Calculated properties

MACE-MPA-0 (machine-learned potential) predicts that CuPtRh$_{6}$ in C2/m has a unit cell volume (Z = 2) of 224.9 Å³.

r2SCAN+rVV10 gives Al2HfS5 in C2/m a unit cell volume (32 atoms) of 655.0 Å³.

DFT (r2SCAN) gives Tb2Ni12As7 in P-6 a unit-cell volume (Z = 1) of 284.8 Å³.

PET-OMAD-S (machine-learned potential) predicts that GaAl2N3 in I-4m2 has a unit cell volume (Z = 2) of 129.4 Å³.